First-principles data

Ca9Sn3N2 [P-3m1] (at 600 K) was studied in r2SCAN, where its median heat-carrier MFP equals 19 nm, its median group speed of heat-conducting phonon modes equals 2.7 km/s and its median lifetime of the phonons responsible for heat conduction equals 6.1 ps.
cubic Ni$_{2}$ZrAl [No. 225] was studied in PBE+D3, where its ΔE$_{f}$ equals -0.6 eV/atom.